DFT results

## ZnSc5S8 in F-43m
r2SCAN results
shear modulus μ: 27.0 GPa
Young's modulus of elasticity: 72.8 GPa
Poisson's coefficient ν: 0.35
theoretical density: 3.04 g/cm^3
hydrostatic bulk modulus: 80.7 GPa
elastic anisotropy (universal index): 0.54

## Mg₉Cu₂Al₃Si₇ in #174
r2SCAN results
shear modulus μ: 52.9 GPa
Young's modulus of elasticity: 129 GPa
Poisson's coefficient ν: 0.22
theoretical density: 2.78 g/cm^3
hydrostatic bulk modulus: 77.2 GPa
elastic anisotropy (universal index): 0.20

## Ca₂PdAuP₂ in #187
r2SCAN results
shear modulus μ: 38.0 GPa
Young's modulus of elasticity: 98.9 GPa
Poisson's coefficient ν: 0.30
theoretical density: 6.05 g/cm^3
hydrostatic bulk modulus: 76.3 GPa
elastic anisotropy (universal index): 0.57

## PbLaBi₃Si₃O₁₃ in #173
r2SCAN results
shear modulus μ: 44 GPa
Young's modulus of elasticity: 111 GPa

## NbBSe in R-3m
r2SCAN+rVV10 results
shear modulus μ: 51.3 GPa
Young's modulus of elasticity: 126 GPa
Poisson's coefficient ν: 0.23
theoretical density: 6.68 g/cm^3
hydrostatic bulk modulus: 60.8 GPa
elastic anisotropy (universal index): 4.9

## ErCuS₂ in #62
r2SCAN results
shear modulus μ: 35.1 GPa
Young's modulus of elasticity: 91.9 GPa
Poisson's coefficient ν: 0.31
theoretical density: 6.07 g/cm^3
hydrostatic bulk modulus: 80.3 GPa
elastic anisotropy (universal index): 0.30
experimental value: ErCuS2 (orthorhombic ErCuS2 type, P212121): density 6 g/cm³ (X-ray density)

## Sc₃Co₂Al in #227
r2SCAN results
shear modulus μ: 27 GPa
Young's modulus of elasticity: 72 GPa

## MgVOsIr in #216
r2SCAN results
shear modulus μ: 132 GPa
Young's modulus of elasticity: 336 GPa

## SrMg₂PtAu in #107
r2SCAN results
shear modulus μ: 23.9 GPa
Young's modulus of elasticity: 64.0 GPa
Poisson's coefficient ν: 0.34
theoretical density: 7.77 g/cm^3
hydrostatic bulk modulus: 64.6 GPa
elastic anisotropy (universal index): 0.13

## Ni₂P₂Se₃S₃ in #1
r2SCAN+rVV10 results
shear modulus μ: 23.2 GPa
Young's modulus of elasticity: 57.6 GPa
Poisson's coefficient ν: 0.24
theoretical density: 4.24 g/cm^3
hydrostatic bulk modulus: 28.2 GPa
elastic anisotropy (universal index): 6.3

## Gd₂W₃O₁₂ in #198
r2SCAN results
shear modulus μ: 15 GPa
Young's modulus of elasticity: 39 GPa

## SbAs₂ in #12
r2SCAN+rVV10 results
shear modulus μ: 23.4 GPa
Young's modulus of elasticity: 58.8 GPa
Poisson's coefficient ν: 0.26
theoretical density: 6.03 g/cm^3
hydrostatic bulk modulus: 32.0 GPa
elastic anisotropy (universal index): 4.4

## CuGaI₄ in #82
r2SCAN+rVV10 results
shear modulus μ: 9.6 GPa
Young's modulus of elasticity: 23.6 GPa
Poisson's coefficient ν: 0.23
theoretical density: 5.04 g/cm^3
hydrostatic bulk modulus: 13.8 GPa
elastic anisotropy (universal index): 1.5

## HoMoO₄F in #14
r2SCAN results
shear modulus μ: 42.5 GPa
Young's modulus of elasticity: 111 GPa
Poisson's coefficient ν: 0.31
theoretical density: 5.94 g/cm^3
hydrostatic bulk modulus: 95.8 GPa
elastic anisotropy (universal index): 0.13

## Na₃PtH₄ in #63
r2SCAN results
shear modulus μ: 14.7 GPa
Young's modulus of elasticity: 37.0 GPa
Poisson's coefficient ν: 0.26
theoretical density: 3.93 g/cm^3
hydrostatic bulk modulus: 25.9 GPa
elastic anisotropy (universal index): 0.65

## Ca₂Pd₃AuAs₄ in #115
r2SCAN results
shear modulus μ: 21.2 GPa
Young's modulus of elasticity: 59.4 GPa
Poisson's coefficient ν: 0.40
theoretical density: 7.60 g/cm^3
hydrostatic bulk modulus: 96.7 GPa
elastic anisotropy (universal index): 0.19

## inverse Heusler Fe₂CoGa
r2SCAN results
shear modulus μ: 58 GPa
Young's modulus of elasticity: 156 GPa

## Zr₆RuAs₂ in #189
r2SCAN results
shear modulus μ: 65.7 GPa
Young's modulus of elasticity: 169 GPa
Poisson's coefficient ν: 0.28
theoretical density: 7.40 g/cm^3
hydrostatic bulk modulus: 130 GPa
elastic anisotropy (universal index): 0.11

## MgPt₃Al₄ in #166
r2SCAN results
shear modulus μ: 48 GPa
Young's modulus of elasticity: 129 GPa

## BiScO₄ in #109
r2SCAN results
shear modulus μ: 75 GPa
Young's modulus of elasticity: 196 GPa

## Pa₃P₄ in #220
r2SCAN results
shear modulus μ: 65.7 GPa
Young's modulus of elasticity: 169 GPa
Poisson's coefficient ν: 0.29
theoretical density: 9.52 g/cm^3
hydrostatic bulk modulus: 134 GPa
elastic anisotropy (universal index): 0.00

## LaNiZnAl in R3m
r2SCAN results
shear modulus μ: 27.3 GPa
Young's modulus of elasticity: 73.3 GPa
Poisson's coefficient ν: 0.34
theoretical density: 6.00 g/cm^3
hydrostatic bulk modulus: 74.9 GPa
elastic anisotropy (universal index): 1.1

## Cs₈NaAu₆ in #148
r2SCAN results
shear modulus μ: 5 GPa
Young's modulus of elasticity: 12 GPa

## Ti₃Co₂Pt in #123
r2SCAN results
shear modulus μ: 65.6 GPa
Young's modulus of elasticity: 175 GPa
Poisson's coefficient ν: 0.33
theoretical density: 8.89 g/cm^3
hydrostatic bulk modulus: 174 GPa
elastic anisotropy (universal index): 0.32